First-principles data

orthorhombic Nb2MoIn9 [Fmmm] by WC (remark: doubtful: it includes the strain energy of another functional's geometry) -> energy of mixing from MoIn3 and NbIn3 in the I4/mmm structure 8.728 meV/atom